First-principles data

DFT-r2SCAN run on Zr2Ir4Zn3 [C2/m] finished: colour CIELAB (L*) = 78, colour CIELAB (a*) = 0.00, colour CIELAB (b*) = 3, colour CIELAB (C*) = 3
r2SCAN+rVV10 run on Au2ZrTe3 [C2/m] finished: volume = 27.1 Å³ per atom
DFT-r2SCAN run on ordered YTe0.25S0.75 [P63/mmc] finished: interband ε2 (0.5 eV) = 107, interband ε2 (0.75 eV) = 48, interband ε2 (1 eV) = 25, interband ε2 (1.25 eV) = 19, interband ε2 (1.5 eV) = 22, interband ε2 (2 eV) = 5.7
r2SCAN+rVV10 with HSE06 band edges run on F-43m SiC(110) on F-43m TbNiSb(110) (remark: 4f levels left out) finished: valence offset (film less substrate) = -1.65 eV, conduction offset (film less substrate) = 0.12 eV